Crystal  Space group  Functional  Result
Ba6ON2F3  C2/m  DFT (r2SCAN)  volume of the conventional unit cell 533.0 Å³; number of atoms in the cell 24
mercury(I) sulfate (Hg2SO4)  P2/c  PET-OMat (a learned potential that was trained on PBE), at its own relaxed structure and not DFT's  volume of the conventional unit cell 257.0 Å³; number of atoms in the cell 14; volume per atom 18.36 Å³
Sc3GeS2  Immm  DFT (r2SCAN)  volume of the conventional unit cell 226.1 Å³; number of formula units Z 2
Fe5B2  Cmmm  DFT-PBEsol  volume of the conventional unit cell 129.5 Å³; number of atoms in the cell 14
LaCeB4C4  P4/m  SevenNet-0 (machine-learned potential)  volume of the conventional unit cell 112.5 Å³; number of atoms in the cell 10
Ba2Sr5Bi3P2  I4/mmm  r2SCAN+rVV10  volume of the conventional unit cell 950.6 Å³; number of atoms in the cell 24
Gd2Fe3Ni7  R3m  DFT (r2SCAN)  volume of the conventional unit cell (hexagonal axes, Z = 3) 492.8 Å³
Pd2SeS  P-4m2  r2SCAN+rVV10  volume of the conventional unit cell 80.08 Å³; number of formula units Z 1
Bi4SOSe2Cl4  Cm  r2SCAN+D3(BJ)  volume of the conventional unit cell 650.4 Å³; number of atoms in the cell 24
ilmenite-type cadmium titanium oxide  -  hybrid DFT (HSE06)  volume of the conventional unit cell (hexagonal axes, Z = 6) 353.4 Å³
SrAs2Se2S2  P1  AM05  volume of the conventional unit cell 195.3 Å³; number of formula units Z 1
tin sesquisulfide (Sn2S3)  C2/m  r2SCAN+rVV10  volume of the conventional unit cell 230.8 Å³; number of formula units Z 2